Computed values

Crystal, Symmetry, Functional, Result
alpha-SnS, Pnma, HSE06 + spin-orbit coupling, "S (undoped, τ ∝ 1/DOS, 600 K) -838 μV K⁻¹; S (undoped, τ ∝ 1/DOS, 900 K) -546 μV K⁻¹"
H2BOF3·H2O, #14, r2SCAN+rVV10, "per-atom electron population of the occupied F(2p) states 5.5; fluorine 2p band centre (filled states only, valence band top at zero) -2.24 eV"